Simulation summary

KPrS2 [R-3m], electrons / r²SCAN+SOC / S (600 K, doping 1e+18 cm⁻³): -628 uV/K / S (600 K, doping 1e+19 cm⁻³): -430 uV/K / S (600 K, doping 1e+20 cm⁻³): -238 uV/K / S (600 K, doping 1e+21 cm⁻³): -85 uV/K
IrPtZnGa [F-43m] / r²SCAN / free-carrier plasma energy without interband screening: 5.75 eV / lowest plasmon energy: 19.79 eV / plasmonic FOM (−Re ε/Im ε) at 633 nm: 0.05 / solar-weighted absorptance of an optically thick sample: 42 % / daylight transmission at 10 nm thickness: 29 % / average imaginary part of the interband relative permittivity (800–2500 nm): 24
KFeBr3 [Pnma] / r²SCAN+U+rVV10 / largest on-site spin moment (sphere-integrated): 3.61 Bohr magnetons / mean spin-splitting energy over the uppermost 1 eV of the occupied bands: 0.006 eV / average spin splitting in the lowest 1 eV of unoccupied states: 0.00 eV / E(best non-AM order) − E(best AM order): 0.1 meV per magnetic atom; vs measured: ordered moment = 3.7 μB (for Fe, neutron diffraction)
InGaZnO4 [P2/m], defect pair of Zn-site Li and an In vacancy (LiZn–VIn), alloy with ordered site occupancy / r²SCAN (remark: the host may rearrange around Li_Zn–v_In(-1); Li_Zn–v_In can rearrange into a lower defect) / (−/3−) defect level above the top of the valence band: 0.69 eV
LaRh2CoGa4 [R-3m], neutral Ga-on-La antisite (GaLa), 32 atoms/cell / r²SCAN / average outward displacement of the defect's nearest neighbors: -0.113 Å / largest displacement of a host atom: 0.123 Å
Ca4PdN2 [Cmcm] / r²SCAN / electron effective mass me* along the b direction: 0.43 m_0 / me*[100]: 0.76 m_0 / electron effective mass me* along the c direction: 1.5 m_0
Li6MoN4 [P42/nmc] / r²SCAN / in-plane (ab) electron effective mass: 1.8 m_0 / electron effective mass me* along the c direction: 2.9 m_0
trigonal silver fulminate (AgNCO), at 4 gigapascals / PBE0 / calculated band gap: 5.13 eV
Li2Sr2AgAsTe2 [P63/mmc] / a fit to the RPA's screening (on r²SCAN's bands) / screening wave vector: 1.16 Å⁻¹
Pt3Nb2S8 [P-3m1] / r²SCAN+rVV10 / average electron effective mass: 1.00 m_0
FeCo3Ge [R-3m], (11-20) surface / r²SCAN / electron work function: 4.80 eV
Ba2AgIn2 [C2/m] / r²SCAN / closest In–In contact distance: 2.87 Å / nearest-neighbour Ag–In distance: 2.93 Å / nearest-neighbour Ba–Ag distance: 3.54 Å / nearest-neighbour Ba–In distance: 3.54 Å
CoNiBe2 [P4/mmm], (102) surface, treated as non-magnetic / r²SCAN / electron work function: 4.40 eV
YCuSbO [P4/nmm] / r²SCAN / mean Bader charge on yttrium atoms: 2.10 e / mean Bader charge on copper atoms: 0.06 e / mean Bader charge on antimony atoms: -0.72 e / mean Bader charge on oxygen atoms: -1.43 e
V2Os2Al [I4/mmm] / r²SCAN / magnitude of the Al quadrupole coupling constant: 1.76 MHz / highest ν_NQR(Al): 0.529 MHz
Sc3Mg [P4/mmm] / r²SCAN / orbital-resolved DOS at EF for Sc 3d (eV⁻¹ per Sc atom): 0.73
LaIrAs2 [R-3m] / r²SCAN / zz component of the La electric-field-gradient tensor in its principal axis system: 5.71 ×10²¹ V/m² / quadrupole asymmetry parameter for lanthanum: 0.00 / magnitude of the La quadrupole coupling constant: 28.4 MHz / highest ν_NQR(La): 6.09 MHz / zz component of the As electric-field-gradient tensor in its principal axis system: -1.87 ×10²¹ V/m² / quadrupole asymmetry parameter for arsenic: 0.00
Al2CrO5 [Cmcm] / r²SCAN+U / hull distance: 62 meV atom⁻¹ / density: 3.92 g/cm^3
MgPbSSe [R3m], +2.4% strain along [0001], no Poisson relaxation / HSE06@PBE / calculated band gap: 1.21 eV
2H-MoSe2, (0001) surface / r²SCAN / surface formation energy: 0.04 J/m2
AlSb/AlAs1−xSbx (x = 0.5) heterojunction (substrate: GaSb(001)) / HSE06+SOC / barrier height for electrons going from AlSb to AlAs0.5Sb0.5: -0.336 eV / barrier height for holes going from AlSb to AlAs0.5Sb0.5: 0.200 eV / calculated energy gap of AlSb: 1.46 eV / calculated energy gap of AlAs0.5Sb0.5: 1.32 eV
YPt2Ge2 [I4/mmm] / HSE06 / wavenumber of the lowest-lying optical phonon at the Brillouin zone centre (negative if imaginary): -28.93 cm-1
Li2V2SeS5 [P1] / HSE06 / calculated band gap: 1.74 eV
K2RaSnTe4 [I-42m] / r²SCAN+rVV10 / zz component of the Sn electric-field-gradient tensor in its principal axis system: 0.60 ×10²¹ V/m² / quadrupole asymmetry parameter for tin: 0.00 / zz component of the Te electric-field-gradient tensor in its principal axis system: 54.9 ×10²¹ V/m² / quadrupole asymmetry parameter for tellurium: 0.15